Calculated properties

## CaY3Ag4 in P4/mmm
DFT (r2SCAN) results
ΔE_f: -0.31 eV per atom

## BaS3 in P21212, electron carriers
HSE06+SOC results
maximum PF/τ at 900 K with a Seebeck coefficient of at least 100 μV/K in magnitude: 25 ×10¹⁰ W/(m K² s)

## EuFeO5Sr2 in Fmmm
r²SCAN+U results
electron effective mass: 19.00 m_e

## pyrochlore NaO3Sb
DFT (r2SCAN) results
averaged Na self-IFC: 32 N/m
averaged Sb self-IFC: 607 N/m
averaged O self-IFC: 241 N/m

## BaIn4Pd2 in Pnma
DFT (r2SCAN) results
principal EFG component V_zz at the Ba site: 3.12 ×10²¹ V/m²
η_Q(Ba): 0.13
absolute value of the nuclear quadrupole coupling constant of barium: 17.8 MHz
highest Ba NQR frequency: 8.92 MHz

## AgBiS in P1, at 2 GPa
r²SCANh results
average volume per atom: 25.1 Å³ per atom

## NaTiGe(PO4)3 in R-3
r²SCAN+SOC results
spin splitting of the valence band: 0.00 meV
valence-band linear Rashba/Dresselhaus spin-splitting coefficient: 0.00 eV Å
energy separation of the spin-split conduction bands: 0.00 meV
SOC-induced spin-splitting parameter α (conduction band): 0.00 eV Å

## Co5FeTi4 in P4/mmm
DFT (r2SCAN) results
CIELAB lightness L*: 77
CIELAB red-green coordinate a*: 3
b* value: -2
CIELAB chroma C*: 3

## CuPtZr4 in I422, -2% biaxial strain in the (100) plane
DFT (PBEsol) results
average volume per atom: 18.7 Å³ per atom

## GaIr3Sc2 in P63/mmc
DFT (r2SCAN) results
average volume per atom: 16.4 Å³ per atom

## In2S6TiZr2 in C2/m
DFT (r2SCAN) results
average partial charge on indium by Bader partitioning: 0.76 e
average partial charge on zirconium by Bader partitioning: 2.07 e
average partial charge on titanium by Bader partitioning: 1.66 e
average partial charge on sulfur by Bader partitioning: -1.22 e

## AuCaGaLa in F-43m
DFT (r2SCAN) results
Ca–Au nearest-neighbor distance: 3.21 Å
La–Au nearest-neighbor distance: 3.21 Å
La–Ga nearest-neighbor distance: 3.21 Å